compound	symmetry	theory	result
ScNi₂Ga₂	I4/mmm	DFT (r2SCAN)	minimum Ni–Ga interatomic distance 2.29 Å; minimum Sc–Ni interatomic distance 2.92 Å
BaIn2PaCl8	Pmmm	r²SCAN+rVV10	minimum Pa–Cl interatomic distance 2.73 Å; minimum In–Cl interatomic distance 3.04 Å; minimum Ba–Cl interatomic distance 3.10 Å
La₃Mg₂Zn	P4/mmm	DFT (r2SCAN)	minimum La–Zn interatomic distance 3.23 Å; minimum La–Mg interatomic distance 3.43 Å
LiTl₂SrI₅	Cmc2₁	r²SCAN+rVV10	minimum Li–I interatomic distance 2.67 Å; minimum Sr–I interatomic distance 3.23 Å; minimum Tl–I interatomic distance 3.44 Å
BaGaGeH	P3m1	DFT (r2SCAN)	minimum Ga–H interatomic distance 1.72 Å; minimum Ga–Ge interatomic distance 2.55 Å; minimum Ba–H interatomic distance 2.58 Å
TaCo2B3	Pnma	DFT (r2SCAN)	B–B nearest-neighbor distance 1.75 Å; minimum Co–B interatomic distance 2.01 Å; minimum Ta–B interatomic distance 2.41 Å
Ba₂O(OH)₂	C2/m	DFT (r2SCAN)	minimum O–H interatomic distance 1.00 Å; minimum Ba–O interatomic distance 2.67 Å
Ag₃AuZn₃	Cmmm	DFT (r2SCAN)	minimum Au–Zn interatomic distance 2.61 Å; minimum Ag–Zn interatomic distance 2.64 Å; Ag–Ag nearest-neighbor distance 2.81 Å
KTlNpCl₆	P-31c	r²SCAN+rVV10	minimum Np–Cl interatomic distance 2.61 Å; minimum K–Cl interatomic distance 3.11 Å; minimum Tl–Cl interatomic distance 3.16 Å
Li10N3Cl	P-6m2	DFT (r2SCAN)	minimum Li–N interatomic distance 1.91 Å; minimum Li–Cl interatomic distance 2.84 Å
Na2InAsTe4	P2/m	r²SCAN+rVV10	minimum As–Te interatomic distance 2.92 Å; minimum In–Te interatomic distance 2.97 Å; minimum Na–Te interatomic distance 3.18 Å
V₅MoRu₂	I4/mmm	DFT (r2SCAN)	minimum V–Mo interatomic distance 2.60 Å; minimum V–Ru interatomic distance 2.60 Å; V–V nearest-neighbor distance 2.60 Å